First-principles data

Task: estimate the r2SCAN+rVV10 result for ferroelectric orthorhombic ZrO₂ (100) with an orthorhombic HfSi (210) overlayer.
Answer: minimum distance across the interface d_min 2.05 Å and interfacial dipole energy -0.339 eV

Q: What does r2SCAN+rVV10 give for hexagonal Ti₅Si₃ (101̄1) with a C15 HfMo₂ (110) overlayer, lattice match 3?
A: The work per unit area to separate the interface into two free surfaces is 4.60 J/m^2, the minimum distance across the interface d_min is 2.46 Å and the contact potential difference Φ(film) − Φ(substrate) is 0.253 eV.

Q: What does r2SCAN+U give for CuGa₂O₄ (space group #51)?
A: The energy gain ΔE of the spin-spiral (SS) state vs. the lowest collinear state is 0.2 meV per magnetic atom.

Task: estimate the r2SCAN with HSE06's shift result for a-Sb₂₈Ga₁₃Se₅₉ (remark: a learned potential made the glass).
Answer: refractive index (1550 nm) 3.069

Task: estimate the r2SCAN meta-GGA result for HfFeP (space group #189).
Answer: ΔH_f -1.0 eV atom⁻¹

Task: estimate the r2SCAN meta-GGA result for Sc₆Rh₂Ag (space group #71).
Answer: real part ε_1 of the complex permittivity for 633 nm light -3.3 and imaginary relative permittivity (2nk) at 633 nm 17

Q: What does r2SCAN+rVV10 give for β-ZrMo₂O₈ (001) with an orthorhombic Ti₃B₄ (001) overlayer (remark: this method failed a lab check: work of separation)?
A: The work per unit area to separate the interface into two free surfaces is 2.88 J/m^2.

Q: What does r2SCAN+rVV10 give for Cmcm NiB(010) on P21/c SrBiO3(010)?
A: The minimum distance across the interface d_min is 1.39 Å and the interfacial dipole energy is 0.969 eV.

Q: What does r2SCAN meta-GGA give for HfW₃Fe₈ (space group #156)?
A: The magnetic moment on the hafnium atom is -0.26 μB.

Q: What does r2SCAN meta-GGA give for CrB-type ScSi (space group #63)?
A: The median phonon energy weighted by contribution to the resistivity at 77 K is 23 meV.

Task: estimate the r2SCAN+rVV10 result for Ac2GeCl2 (space group P-3m1) (at 600 K).
Answer: phonon thermal conductivity (κ_ph) 1.3 W/m-K, isotopically pure lattice thermal conductivity 1.3 W/m-K, lattice thermal conductivity κ_L for 100 nm grains 0.98 W/m-K, lattice thermal diffusivity α_L 1.0 mm²/s, volumetric heat capacity at constant volume 1.31 MJ/(m³ K) and heat-capacity-weighted phonon–phonon linewidth in per cent of frequency 5.5

Q: What does HSE06 hybrid DFT give for monoclinic SiP₂O₇ (110) (space group #14) (O-terminated, with half a plane of O, O, PO, PO, half a plane of O and O beneath, from the bulk band edges)?
A: The E_vac − E_VBM is 12.1 eV.

Q: What does HSE06 hybrid DFT give for Zr on La's site in La2O2Te (space group I4/mmm)?
A: The transition level ε(+/0) measured from the VBM is 1.88 eV and the transition level ε(+/0) measured down from the CBM is 0.90 eV.

Task: estimate the r2SCAN meta-GGA result for Ag₅PS₄Cl₂ (space group #38).
Answer: powder SHG coefficient 5.72 pm/V, max. d_SHG (all polarizations parallel) 9.45 pm/V and Miller's delta 0.055 pm/V

Q: What does r2SCAN+U give for CaV₂O₄ (space group #14)?
A: The mean Bader basin volume V_Bader of Ca is 10.7 Å^3, the mean Bader basin volume V_Bader of V is 8.0 Å^3 and the mean Bader basin volume V_Bader of O is 11.9 Å^3.

Task: estimate the HSE06 hybrid DFT result for Cs₂VF₆ (space group #63).
Answer: calculated direct band gap 3.41 eV

Q: What does r2SCAN meta-GGA give for MgPb4SSe4 (space group R3m)?
A: The ΔH_f is -0.7 eV atom⁻¹.

Q: What does r2SCAN+rVV10 give for C₈H₈Cl₂O₆ (space group #14)?
A: The mean Bader basin volume V_Bader of C is 8.3 Å^3, the mean Bader basin volume V_Bader of H is 2.6 Å^3, the mean Bader basin volume V_Bader of O is 17.2 Å^3 and the mean Bader basin volume V_Bader of Cl is 26.9 Å^3.

Task: estimate the r2SCAN meta-GGA result for Ba2CaCu3F14 (space group C2/c).
Answer: C44 32.7 GPa, C55 26.0 GPa, C66 33.3 GPa, C15 -0.9 GPa, C25 -2.7 GPa and C35 2.2 GPa

Q: What does r2SCAN meta-GGA give for Tb₂GeTaN₅ (space group #36)?
A: The ΔH_f is -1.3 eV atom⁻¹.

Q: What does r2SCAN meta-GGA give for Mg₈RhIr₂ (space group #71)?
A: The Im ε_inter at ħω = 0.5 eV is 64, the Im ε_inter at ħω = 0.75 eV is 41, the Im ε_inter at ħω = 1 eV is 30, the Im ε_inter at ħω = 1.25 eV is 25, the Im ε_inter at ħω = 1.5 eV is 22 and the Im ε_inter at ħω = 2 eV is 19.

Q: What does DD-RSH-CAM give for the oxygen vacancy (VO) in Pb₂ZrTiO₆ (space group #160) (Wyckoff position 9b at (0.17, 0.83, 0.29)) (remark: further charges may be stable)?
A: The transition level ε(2+/0) measured from the VBM is 3.07 eV and the transition level ε(2+/0) measured down from the CBM is 1.28 eV.

Task: estimate the r2SCAN meta-GGA result for the (112) surface of Sc2Ni3Pt3 (space group Pmmm) (ending in Sc2Ni3Pt3 over Sc2Ni3Pt3).
Answer: surface energy γ 1.9 J/m^2

Task: estimate the r2SCAN meta-GGA result for In₂Ta₃S₆ (space group #155).
Answer: shear elastic modulus 26.4 GPa, Young's modulus E 62.8 GPa, Poisson's ratio σ 0.19, density ρ 6.49 g/cm3, bulk modulus under hydrostatic loading 19.2 GPa and universal elastic anisotropy index 6.0

Q: What does r2SCAN with HSE06 band edges give for a native oxygen interstitial (Oᵢ) in Dy₂OS₂ (space group #62) (growth conditions most conducive to defect formation) (remark: further charges may be stable)?
A: The formation energy in the 0 charge state with the Fermi level at the valence band maximum is 1.34 eV and the formation energy in the -2 charge state with the Fermi level at the valence band maximum is 5.54 eV.

Task: estimate the HSE06 hybrid DFT result for tetragonal Si₃Ge (112) [diamond structure (110)] on zinc-blende BeTe (110) (remark: not checked against measurements).
Answer: valence band offset (film relative to the substrate) 0.46 eV and conduction band offset (film relative to the substrate) -1.08 eV

Q: What does r2SCAN+rVV10 and r2SCAN give for RbBa4Sb3O (space group I4/mcm)?
A: The hole polaron coupling constant (Froehlich alpha) is 1.95, the polaronic binding energy of a hole is 38 meV and the polaronic hole mass is 1.2 m₀.

Q: What does HSE06 hybrid DFT give for ErTmO2Se (space group P21/m) (remark: 4f levels left out)?
A: The calculated band-gap energy is 3.8 eV.

Task: estimate the r2SCAN+rVV10 result for Ba₃S₄I₂ (space group #15).
Answer: Bader partial charge averaged over Ba sites 1.49 e, Bader partial charge averaged over S sites -0.75 e and Bader partial charge averaged over I sites -0.74 e

Task: estimate the r2SCAN with HSE06 band edges result for beryllium replacing aluminum (BeAl) in calcium ferrite-type MgAl₂O₄ (space group #62) (Wyckoff position 4c at (0.09, 0.25, 0.9), growth conditions giving the defect its lowest formation energy) (remark: further charges may be stable).
Answer: formation energy in the 0 charge state with the Fermi level at the valence band maximum 3.20 eV and formation energy in the -1 charge state with the Fermi level at the valence band maximum 5.05 eV

Task: estimate the r2SCAN meta-GGA result for Ca₂MnIr₂ (space group #71).
Answer: ρλ figure of merit along the worst transport axis 37.9 ×10⁻¹⁶ Ω m² and degree of spin polarization of the current 8 %

Task: estimate the r2SCAN meta-GGA result for Sc₄NbZn₅ (space group #123).
Answer: CIELAB lightness 76, a* value 1, CIE 1976 b* coordinate 1 and C* (CIELAB color) 1